DFT results

DFT (r2SCAN) run on NaCu6Se4 (R-3m) finished: Cu 3d projected DOS at the Fermi level (states/eV per Cu atom) = 0.29, Se 4p projected DOS at the Fermi level (states/eV per Se atom) = 0.46
DFT (r2SCAN) run on intermetallic SrAuIn₅ (P4/mmm, tetragonal) finished: Sr 4d projected DOS at the Fermi level (states/eV per Sr atom) = 0.35, Au 5d projected DOS at the Fermi level (states/eV per Au atom) = 0.11, In 5s projected DOS at the Fermi level (states/eV per In atom) = 0.10, In 5p projected DOS at the Fermi level (states/eV per In atom) = 0.37
DFT (r2SCAN) run on U3Fe2Ge7 (Cmmm) finished: U 6d projected DOS at the Fermi level (states/eV per U atom) = 0.32, U 5f projected DOS at the Fermi level (states/eV per U atom) = 1.21, Fe 3d projected DOS at the Fermi level (states/eV per Fe atom) = 0.71, Ge 4s projected DOS at the Fermi level (states/eV per Ge atom) = 0.022, Ge 4p projected DOS at the Fermi level (states/eV per Ge atom) = 0.13
DFT (r2SCAN) run on intermetallic ZrPd₃Au₂ (Cmmm, orthorhombic) finished: Zr 4d projected DOS at the Fermi level (states/eV per Zr atom) = 0.66, Pd 4d projected DOS at the Fermi level (states/eV per Pd atom) = 0.13, Au 5d projected DOS at the Fermi level (states/eV per Au atom) = 0.079
DFT (r2SCAN) run on lithium manganese nickel germanide (LiMnNiGe) (F4̄3m, cubic) finished: Mn 3d projected DOS at the Fermi level (states/eV per Mn atom) = 0.11, Ni 3d projected DOS at the Fermi level (states/eV per Ni atom) = 0.20, Ge 4s projected DOS at the Fermi level (states/eV per Ge atom) = 0.031, Ge 4p projected DOS at the Fermi level (states/eV per Ge atom) = 0.24
DFT (r2SCAN) run on intermetallic Y₁₀RuZn₃ (P6₃/mmc, hexagonal) finished: Y 4d projected DOS at the Fermi level (states/eV per Y atom) = 0.85, Ru 4d projected DOS at the Fermi level (states/eV per Ru atom) = 0.22, Zn 3d projected DOS at the Fermi level (states/eV per Zn atom) = 0.011
DFT (r2SCAN) run on hexagonal Mn₂P finished: Mn 3d projected DOS at the Fermi level (states/eV per Mn atom) = 0.59, P 3p projected DOS at the Fermi level (states/eV per P atom) = 0.12
DFT (r2SCAN) run on Mg6PdCu (I4/mmm) finished: Pd 4d projected DOS at the Fermi level (states/eV per Pd atom) = 0.099, Cu 3d projected DOS at the Fermi level (states/eV per Cu atom) = 0.044
DFT (r2SCAN) run on intermetallic Cu₂AgGa (Pmmn, orthorhombic) finished: Cu 3d projected DOS at the Fermi level (states/eV per Cu atom) = 0.11, Ag 4d projected DOS at the Fermi level (states/eV per Ag atom) = 0.068, Ga 4s projected DOS at the Fermi level (states/eV per Ga atom) = 0.096, Ga 4p projected DOS at the Fermi level (states/eV per Ga atom) = 0.49
DFT (r2SCAN) run on intermetallic MnFe₂Ir (P4/mmm, tetragonal) finished: Mn 3d projected DOS at the Fermi level (states/eV per Mn atom) = 0.17, Fe 3d projected DOS at the Fermi level (states/eV per Fe atom) = 0.61, Ir 5d projected DOS at the Fermi level (states/eV per Ir atom) = 0.25
r2SCAN+rVV10 run on BiIn2SnSe4 (P2/m) finished: Se 4p projected DOS at the Fermi level (states/eV per Se atom) = 0.24
DFT (r2SCAN) run on yttrium nickel silicide (Y₃Ni₂Si₄) (C2/m, monoclinic) finished: Y 4d projected DOS at the Fermi level (states/eV per Y atom) = 0.56, Ni 3d projected DOS at the Fermi level (states/eV per Ni atom) = 0.44, Si 3p projected DOS at the Fermi level (states/eV per Si atom) = 0.24
DFT (r2SCAN) run on intermetallic Nb₆WRh (I4/mmm, tetragonal) finished: Nb 4d projected DOS at the Fermi level (states/eV per Nb atom) = 0.55, W 5d projected DOS at the Fermi level (states/eV per W atom) = 0.55, Rh 4d projected DOS at the Fermi level (states/eV per Rh atom) = 0.55
DFT (r2SCAN) run on intermetallic YTi₂CoIr (I4mm, tetragonal) finished: Y 4d projected DOS at the Fermi level (states/eV per Y atom) = 0.70, Ti 3d projected DOS at the Fermi level (states/eV per Ti atom) = 0.80, Co 3d projected DOS at the Fermi level (states/eV per Co atom) = 0.27, Ir 5d projected DOS at the Fermi level (states/eV per Ir atom) = 0.18
DFT (r2SCAN) run on intermetallic Zr₆MoPd (I4/mmm, tetragonal) finished: Zr 4d projected DOS at the Fermi level (states/eV per Zr atom) = 1.00, Mo 4d projected DOS at the Fermi level (states/eV per Mo atom) = 0.99, Pd 4d projected DOS at the Fermi level (states/eV per Pd atom) = 0.60
DFT (r2SCAN) run on La5Ag2Ga2 (Cmce) finished: La 5d projected DOS at the Fermi level (states/eV per La atom) = 1.43, La 4f projected DOS at the Fermi level (states/eV per La atom) = 0.12, Ag 4d projected DOS at the Fermi level (states/eV per Ag atom) = 0.070, Ga 4s projected DOS at the Fermi level (states/eV per Ga atom) = 0.032, Ga 4p projected DOS at the Fermi level (states/eV per Ga atom) = 0.60
DFT (r2SCAN) run on In₃Au₂AgYCa₂ (Amm2, orthorhombic) finished: Ca 3d projected DOS at the Fermi level (states/eV per Ca atom) = 0.57, Y 4d projected DOS at the Fermi level (states/eV per Y atom) = 1.10, Ag 4d projected DOS at the Fermi level (states/eV per Ag atom) = 0.057, Au 5d projected DOS at the Fermi level (states/eV per Au atom) = 0.066, In 5s projected DOS at the Fermi level (states/eV per In atom) = 0.050, In 5p projected DOS at the Fermi level (states/eV per In atom) = 0.64
DFT (r2SCAN) run on intermetallic Ba₄AuIn (C2/c, monoclinic) finished: Ba 5d projected DOS at the Fermi level (states/eV per Ba atom) = 0.88, Au 5d projected DOS at the Fermi level (states/eV per Au atom) = 0.028, In 5s projected DOS at the Fermi level (states/eV per In atom) = 0.024, In 5p projected DOS at the Fermi level (states/eV per In atom) = 0.93
DFT (r2SCAN) run on platinum bismuth phosphide (Pt₆Bi₂P) (C2/m, monoclinic) finished: Pt 5d projected DOS at the Fermi level (states/eV per Pt atom) = 0.63, Bi 6s projected DOS at the Fermi level (states/eV per Bi atom) = 0.049, Bi 6p projected DOS at the Fermi level (states/eV per Bi atom) = 0.52, P 3p projected DOS at the Fermi level (states/eV per P atom) = 0.44
DFT (r2SCAN) run on cobalt nickel germanide (Co₂NiGe) (P4/mmm, tetragonal) finished: Co 3d projected DOS at the Fermi level (states/eV per Co atom) = 0.45, Ni 3d projected DOS at the Fermi level (states/eV per Ni atom) = 0.19, Ge 4s projected DOS at the Fermi level (states/eV per Ge atom) = 0.034, Ge 4p projected DOS at the Fermi level (states/eV per Ge atom) = 0.16
DFT (r2SCAN) run on intermetallic Mg₄In₃Sn₂ (P1̄, triclinic) finished: In 5s projected DOS at the Fermi level (states/eV per In atom) = 0.13, In 5p projected DOS at the Fermi level (states/eV per In atom) = 0.40, Sn 5s projected DOS at the Fermi level (states/eV per Sn atom) = 0.070, Sn 5p projected DOS at the Fermi level (states/eV per Sn atom) = 0.47
r2SCAN+rVV10 run on yttrium indium arsenide (Y₂InAs) (Cmcm, orthorhombic) finished: Y 4d projected DOS at the Fermi level (states/eV per Y atom) = 0.80, In 5s projected DOS at the Fermi level (states/eV per In atom) = 0.019, In 5p projected DOS at the Fermi level (states/eV per In atom) = 0.40, As 4s projected DOS at the Fermi level (states/eV per As atom) = 0.001, As 4p projected DOS at the Fermi level (states/eV per As atom) = 0.053
r2SCAN+rVV10 run on AgBi4S7 (Cm) finished: Ag 4d projected DOS at the Fermi level (states/eV per Ag atom) = 0.71, Bi 6s projected DOS at the Fermi level (states/eV per Bi atom) = 0.048, Bi 6p projected DOS at the Fermi level (states/eV per Bi atom) = 0.046, S 3p projected DOS at the Fermi level (states/eV per S atom) = 0.43
DFT (r2SCAN) run on intermetallic Ta₃Cr₈Al (P3m1, trigonal) finished: Ta 5d projected DOS at the Fermi level (states/eV per Ta atom) = 0.27, Cr 3d projected DOS at the Fermi level (states/eV per Cr atom) = 0.59, Al 3p projected DOS at the Fermi level (states/eV per Al atom) = 0.061
DFT (r2SCAN) run on intermetallic TaMo₃ (Imma, orthorhombic) finished: Ta 5d projected DOS at the Fermi level (states/eV per Ta atom) = 0.27, Mo 4d projected DOS at the Fermi level (states/eV per Mo atom) = 0.34
DFT (r2SCAN) run on lanthanum yttrium scandium selenide (La₄YSc₃Se₈) (R3̄m, rhombohedral) finished: La 5d projected DOS at the Fermi level (states/eV per La atom) = 0.80, La 4f projected DOS at the Fermi level (states/eV per La atom) = 0.21, Y 4d projected DOS at the Fermi level (states/eV per Y atom) = 0.58, Sc 3d projected DOS at the Fermi level (states/eV per Sc atom) = 0.98, Se 4p projected DOS at the Fermi level (states/eV per Se atom) = 0.066
r2SCAN+U run on A-site-ordered perovskite Fe₄Cu₃CeO₁₂ finished: Ce 5d projected DOS at the Fermi level (states/eV per Ce atom) = 0.038, Ce 4f projected DOS at the Fermi level (states/eV per Ce atom) = 0.57, Cu 3d projected DOS at the Fermi level (states/eV per Cu atom) = 0.61, Fe 3d projected DOS at the Fermi level (states/eV per Fe atom) = 0.12, O 2p projected DOS at the Fermi level (states/eV per O atom) = 0.24
DFT (r2SCAN) run on calcium nickel germanide (CaNi₂Ge) (Pmmn, orthorhombic) finished: Ca 3d projected DOS at the Fermi level (states/eV per Ca atom) = 0.16, Ni 3d projected DOS at the Fermi level (states/eV per Ni atom) = 0.46, Ge 4s projected DOS at the Fermi level (states/eV per Ge atom) = 0.024, Ge 4p projected DOS at the Fermi level (states/eV per Ge atom) = 0.36
DFT (r2SCAN) run on Hf2VSi2 (P4/mbm) finished: Hf 5d projected DOS at the Fermi level (states/eV per Hf atom) = 0.47, V 3d projected DOS at the Fermi level (states/eV per V atom) = 0.99, Si 3p projected DOS at the Fermi level (states/eV per Si atom) = 0.061
r2SCAN+rVV10 run on AgBiSnSe4 (Imma) finished: Ag 4d projected DOS at the Fermi level (states/eV per Ag atom) = 0.016, Bi 6s projected DOS at the Fermi level (states/eV per Bi atom) = 0.033, Bi 6p projected DOS at the Fermi level (states/eV per Bi atom) = 0.001, Sn 5s projected DOS at the Fermi level (states/eV per Sn atom) = 0.003, Sn 5p projected DOS at the Fermi level (states/eV per Sn atom) = 0.001, Se 4p projected DOS at the Fermi level (states/eV per Se atom) = 0.057
DFT (r2SCAN) run on intermetallic La₂IrCu (P2₁/m, monoclinic) finished: La 5d projected DOS at the Fermi level (states/eV per La atom) = 0.93, La 4f projected DOS at the Fermi level (states/eV per La atom) = 0.082, Ir 5d projected DOS at the Fermi level (states/eV per Ir atom) = 0.22, Cu 3d projected DOS at the Fermi level (states/eV per Cu atom) = 0.066
DFT (r2SCAN) run on hcp Pt (P63/mmc) finished: Pt 5d projected DOS at the Fermi level (states/eV per Pt atom) = 1.49